First-principles data

With r2SCAN meta-GGA, we obtain for PbTiO$_4$ (#109) a modulus of hydrostatic compression of 178 GPa. Calculations on In$_3$SbSe$_6$ (#11) with r2SCAN+rVV10 yield a modulus of hydrostatic compression of 27.5 GPa. Calculations on LuCuO$_3$ (#62) with r2SCAN meta-GGA yield a modulus of hydrostatic compression of 143 GPa. With r2SCAN meta-GGA, we obtain for Ni6SbAs (P4/mmm) a modulus of hydrostatic compression of 171 GPa.